DFT results

Compound & Symmetry & Functional & Remark & Result \\
\hline
Sr$_{3}$P$_{4}$ & Fdd2, orthorhombic & r2SCAN + SOC & The undoped crystal's own electrons and holes change the coefficient by 10 μV/K or more up to 10¹⁸ per cm³ at 900 K, and the second set's often at heavier doping and lower temperature too. Those values hang on the gap, and on giving electrons and holes the same relaxation time. r2SCAN usually makes a gap too narrow. HSE06 gives these bands a gap of 1.49 eV & thermopower S (undoped, a direction, 600 K) -443 μV/K; thermopower S (undoped, a direction, 900 K) -214 μV/K; intrinsic S$_{bb}$(600 K) -576 μV/K; intrinsic S$_{bb}$(900 K) -475 μV/K; intrinsic Seebeck coefficient along the c axis at 600 K -314 μV/K; intrinsic Seebeck coefficient along the c axis at 900 K -353 μV/K \\
Co$_{3}$Pd & P6$_{3}$/mmc, hexagonal & r2SCAN meta-GGA & - & theoretical electronic band gap 0.00 eV \\
Pd$_{15}$Zn$_{4}$Sb & P4/mmm, tetragonal & r2SCAN meta-GGA & - & Drude plasma frequency 3.80 eV; rms band velocity at the Fermi level 3.01 ×10⁵ m/s; figure of merit ρ$_{0λ}$ 13.1 ×10⁻¹⁶ Ω m²; ħω_p,min 3.32 eV; highest plasma frequency ω$_{p}$ in any direction 4.02 eV; ρλ along the most favorable axis 11.8 ×10⁻¹⁶ Ω m² \\
ordered PdIn$_{0.75}$Ga$_{0.25}$ & R3, rhombohedral & r2SCAN meta-GGA & - & electronic density of states at the Fermi level N(E$_{F}$) 0.30 per eV per atom \\
CaMnB4 & Pbam & r2SCAN meta-GGA & - & heat of formation -0.44 eV atom⁻¹ \\
LiLaSTe & P3m1, trigonal & HSE06 hybrid DFT & - & mass per unit volume 4.312 g/cc; nearest-neighbor distance averaged over all atoms 2.620 Å; a-axis length 4.461 Å; lattice parameter c 6.827 Å; average nearest-neighbor distance at the 3-coordinate La site 2.843 Å \\
Fm-3m LaP(100) on Pnma BaCu2Se2(100) & - & r2SCAN+rVV10 & - & work per unit area to separate the interface into two free surfaces 1.40 J/m²; shortest nearest-neighbor distance across the interface 2.16 Å; interfacial dipole shift -0.76 eV \\
a-W–Si–N (41 at.% W, 17 at.% Si and 42 at.% N) & - & r2SCAN meta-GGA & a learned potential made the glass; this method failed its lab check & combined electronic and vibrational thermal conductivity at 100 K 0.770 W m⁻¹ K⁻¹; combined electronic and vibrational thermal conductivity at 150 K 1.05 W m⁻¹ K⁻¹; combined electronic and vibrational thermal conductivity at 200 K 1.32 W m⁻¹ K⁻¹; combined electronic and vibrational thermal conductivity at 250 K 1.59 W m⁻¹ K⁻¹; combined electronic and vibrational thermal conductivity at 400 K 2.41 W m⁻¹ K⁻¹; combined electronic and vibrational thermal conductivity at 500 K 2.99 W m⁻¹ K⁻¹ \\
langasite Ba$_{3}$Fe$_{3}$TaSi$_{2}$O$_{14}$ & - & r2SCAN+U & - & heat of formation -2.82 eV atom⁻¹ \\
AcHCl$_{2}$ & P2$_{1}$/m, monoclinic & r2SCAN + SOC & - & valence-band spin-splitting energy 0.00 meV; valence-band linear Rashba/Dresselhaus spin-splitting coefficient 0.00 eV Å; conduction-band spin splitting 0.00 meV; spin-splitting strength α in the conduction band 0.00 eV Å \\
Cs4HClF2 & P2/m & r2SCAN+rVV10 & - & hole effective mass along b 5.3 m_0; hole effective mass m$_{h}$* at 2° from [001] 14 m_0; m$_{h}$* (2° from a*) 28 m_0 \\
Nb$_{4}$SnGeB$_{2}$ & P-6m2, hexagonal & r2SCAN meta-GGA & - & interband contribution to ε$_{2}$ at 3 eV 18; interband contribution to ε$_{2}$ at 5 eV 14 \\